Within RPBE, Al (space group Fm-3m) is found to have a unit cell volume (4 atoms) of 66.90 Å³ and a volume per atom of 16.72 Å³. Within r²SCAN, trigonal Sr3HfFe2O9 (strontium hafnium iron oxide) (space group P-3m1) is found to have a unit cell volume of 181.3 Å³, a number of atoms in the cell of 15 and a volume per atom of 12.09 Å³. Within PBEsol, tetragonal CuAg2SnTe4 (copper silver tin telluride) (space group I-42m) is found to have a unit cell volume of 478.3 Å³ and a number of atoms in the cell of 16. Within r²SCAN, orthorhombic B2C6La (space group Pmmm) is found to have a unit cell volume (9 atoms) of 102.1 Å³ and a volume per atom of 11.34 Å³. Within HSE06, Mo2S3Se (space group Imm2) is found to have a unit cell volume of 450.4 Å³, a number of atoms in the cell of 24 and a volume per atom of 18.77 Å³. Within PBEsol, hexagonal ordered Cd0.5Mg0.5Pt2 (space group P-6) is found to have a unit cell volume of 93.81 Å³, a number of atoms in the cell of 6 and a volume per atom of 15.64 Å³. Within rVV10, monoclinic BiSb2ScTe6 (space group Cm) is found to have a unit cell volume (20 atoms) of 679.3 Å³. orthorhombic ordered Hf0.5Ti0.5C (space group Pmmn) was studied in PET-OMAD-S (machine-learned potential), where its unit cell volume equals 88.97 Å³ and its number of atoms in the cell equals 8.